With r²SCAN, we obtain for perovskite RbYbF3 a density of 5.59 g/cm³ and a cohesive energy of 4.65 eV/atom. Calculations on α-BaCu2S2 with r²SCAN yield a density of 5.67 g/cm³, an energy above competing phases of 3 meV/atom and a cohesive energy of 4.27 eV/atom. With r²SCAN+U, we obtain for AgMoF6 [P4_2/mcm, tetragonal] a density of 4.60 g/cm³. With r²SCAN, we obtain for LiInS2 [Cmmm, orthorhombic] a density of 3.22 g/cm³, an energy above competing phases of 35 meV/atom and a cohesive energy of 3.57 eV/atom. Experimentally, LiInS2 (Pna21) has a density of 3.52 g/cm³ (single crystal, as-grown, yellowish).